Calculated properties

| formula | symmetry | theory | longitudinal elastic wave velocity of the polycrystalline aggregate [km s⁻¹] | vt (polycrystal) [km s⁻¹] | Debye temperature θD calculated from elastic constants [K] |
|---|---|---|---|---|---|
| calcium pyroniobate | P-1, no. 2 | r2SCAN, from the elastic constants | 5.15 | 2.73 | 354 |